Computed values

| Crystal | Symmetry | Case | Functional | Magnetic-ion contribution to the states at the poorer edge of the DMFT gap (0 if there is no gap or a wide band sets it) [%] |
|---|---|---|---|---|
| Cu2HfF8 | I422 | double counting: following, bands: r2scan, kelvin: 600 | r2SCAN+DMFT at 600 K | 80 |